Computed values

formula & space group & functional & remark & result \\
\hline
MoPt₂Te₆ & C2/m & r2SCAN+rVV10 & - & density 8.778 g/cm³; mean distance to the nearest neighbour 2.713 Å; lattice constant a 20.95 Å; lattice constant b 4.027 Å; lattice constant c 5.612 Å; β of the conventional cell 90.21 ° \\
Ba₃SrGe₂Te₈ & Pm & r2SCAN meta-GGA & - & density 5.176 g/cm³; mean distance to the nearest neighbour 2.840 Å; lattice constant a 7.730 Å; lattice constant b 7.693 Å; lattice constant c 9.438 Å; β of the conventional cell 107.8 ° \\
Ta2Ir6C & Fm-3m & r2SCAN meta-GGA & - & density 20.01 g/cm³; energy above competing phases 377 meV/atom; cohesive energy 7.65 eV/atom; states at Fermi level 0.49 per eV per atom \\
Y₂Fe₃Ru & R3̄m & r2SCAN meta-GGA & - & density 7.23 g/cm³; energy above competing phases 45 meV/atom; cohesive energy 4.87 eV/atom; states at Fermi level 0.78 per eV per atom \\
Ti2RuAl & P4/mmm & DFT (PBEsol) & - & density 6.24 g/cm³; energy above competing phases 83 meV/atom; states at Fermi level 1.09 per eV per atom \\
SnIr₂O₇ & C2/c & r2SCAN+rVV10 & - & density 9.30 g/cm³; energy above competing phases 68 meV/atom; cohesive energy 4.98 eV/atom; states at Fermi level 0.20 per eV per atom \\
FeTi₃S₆ & P3̄1c & r2SCAN meta-GGA & - & density 3.61 g/cm³; energy above competing phases 52 meV/atom; cohesive energy 4.99 eV/atom; states at Fermi level 0.12 per eV per atom \\
Fe₇₃Nb₁₀Si₁₇ glass (at.%) & - & r2SCAN meta-GGA & a learned potential made the glass & density 7.28 g/cm³ \\